Calculated properties

compound & space group & functional & result \\
\hline
In$_{3}$Se$_{2}$Cl$_{5}$ & R3 & r²SCAN+rVV10 & unit-cell volume (hexagonal axes) 1597 Å³; number of formula units Z 6 \\
ZnGaPS & R3m & DFT (PBEsol) & unit cell volume (hexagonal axes) 236.7 Å³; number of atoms in the cell 12 \\